Formula & Symmetry & Theory & Result \\
\hline
LiOsP & P4/nmm & r2SCAN & volume of the unit cell 92.64 Å³; number of atoms in the cell 6; volume per atom 15.44 Å³ \\
In₂Ag₃Ca₂ & C2/m, monoclinic & r2SCAN & volume of the unit cell 337.0 Å³; number of atoms in the cell 14 \\
CdI2-type CaI₂ & - & PET-MAD-S 1.6+D3(BJ) (machine-learned potential) & volume of the unit cell 120.3 Å³; number of formula units Z 1 \\
SnAgZr & P6₃mc, hexagonal & HSE06 & volume of the unit cell 123.8 Å³; number of atoms in the cell 6 \\